V2O5 (C2/m); r²SCAN+rVV10; K0: 78 GPa [observed: V2O5 (Pmmn): bulk modulus = 50 GPa]
AsLi3O4 (P-43n), -1.5% biaxial strain in the (001) plane; DFT (PBEsol); directionally averaged hole effective mass (harmonic mean): 1.708 m_e; median optical excitation energy: 9.700 eV; energy difference ΔE with respect to the unstrained lattice: 2.581 meV/atom; mean in-plane stress (negative in compression): -2.395 GPa
La3PS6 (Cmc2_1); r²SCAN+rVV10; nearest-neighbour P–S distance: 2.14 Å; nearest-neighbour La–S distance: 2.79 Å
amorphous Si–La–O (27.9 at.% Si, 6.5 at.% La and 65.6 at.% O); r²SCAN+rVV10 (remark: a learned potential made the glass); electronic dielectric constant εel: 2.53; static dielectric constant: 6.78
Ba2IrGa (R3m); r²SCAN+rVV10; K0: 21 GPa
CsRbPbCd2Se4 (Cm); DD-r²SCANH; calculated band gap: 2.54 eV
Lu2O3 (Ia-3), interstitial Lu; HSE06 hybrid DFT (remark: further charges may be stable); photoluminescence linewidth at room temperature for recombination of a valence-band hole with the defect in charge state +2: 0.60 eV
Ba3InLaS6 (R-3c); r²SCAN+rVV10; K0: 53 GPa
CaIr(BO3)2 (R-3); r2SCAN meta-GGA; maximum phonon wavenumber: 1323 cm-1; frequency of the uppermost LO branch as q → 0: 1323 cm-1; average phonon frequency: 525 cm-1; Debye temperature ΘD based on the mean phonon frequency ⟨ω⟩: 1007 K; max. phononic bandgap width: 176 cm-1; zero-point vibrational energy: 97.7 meV/atom
Al10O19Si2 (Pm); Boltzmann equation in r²SCAN; proportion of κL due to wave-like phonon tunnelling at room temperature (Boltzmann equation, r2SCAN): 3.73 %; anisotropy factor κ_lat(max)/κ_lat(min) at room temperature from the BTE with the r2SCAN meta-GGA: 5.14; minimum over directions of the lattice thermal conductivity κl at room temperature from r2SCAN Boltzmann transport: 6.90 W/(m K); r2SCAN Boltzmann-equation mean phonon linewidth relative to frequency at room temperature: 0.84 %; directionally averaged lattice thermal conductivity κL at room temperature from the r2SCAN phonon BTE: 16.88 W/(m K)
SrRu2S4O2 (C2), +1% biaxial strain in the (001) plane; r2SCAN meta-GGA; lowest zone-center optical phonon frequency (negative if imaginary): 43.69 cm-1
AsBaBe2P (I4mm); DFT (PBEsol); cell volume per atom: 18.3 Å³ per atom
BeGeN2 (Pna21), N on Ge's site; r²SCAN with HSE06 band edges; number of singly occupied orbitals in the +1 charge state: 0.00; number of singly occupied orbitals in the 0 charge state: 1; number of singly occupied orbitals in the -1 charge state: 0.00; number of singly occupied orbitals in the -2 charge state: 1; number of singly occupied orbitals in the -3 charge state: 0.00
PbTa2 (I4/mmm), -1.2% biaxial strain in the (110) plane; HSE06 hybrid DFT; calculated band gap: 0.00 eV
CrF6GeIn (P3); TASK; highest spin moment of any atom: 3.058 μB
Zr2MnZn (P4/mmm); r2SCAN meta-GGA; mean atomic spin moment of manganese including its induced spin density: 1.96 μB